Computed values

r²SCAN+rVV10 predicts that amorphous Ge23Sb23Te54 (remark: a learned potential made the glass) has a volumetric mass density of 5.724 g cm⁻³, a tensile modulus of 24.237 GPa, a ⟨CN⟩ of 2.827, an average bond distance of 2.818 Å and a formation energy of 0.033 eV/atom.

r²SCAN+rVV10 predicts that Zn3Sb2 (C2/m) has a ρ_calc of 5.91 g cm⁻³. In experiments on Zn3Sb2 (phase not stated), the density is 6.327 g/cm³.